DFT results

WCl6 in R-3 by r2SCANh => cell volume (hexagonal axes) 585.9 Å³, number of formula units Z 3
CuMoSbO₆ in P4₂nm by r2SCAN+U => cell volume (Z = 2) 198.4 Å³
Fe₂NiSi in Fm3̄m by OFR2 => cell volume 168.5 Å³, number of atoms in the cell 16
SnI4 in I-42m by HSE06+D3 => cell volume (Z = 2) 515.8 Å³
Rh2As2TeSe in P21 by AM05 => cell volume 224.5 Å³, number of atoms in the cell 12
Bi₁₂WMo₃Te₂O₃₆ in P1 by r2SCAN => cell volume 734.9 Å³, number of formula units Z 1
BaIn₂P₂ in P2₁/m by r2SCAN+rVV10 => cell volume 544.2 Å³, number of atoms in the cell 20, volume per atom 27.21 Å³
LiSAF in P3̄1c by PBEsol => cell volume (Z = 2) 228.8 Å³, volume per atom 12.71 Å³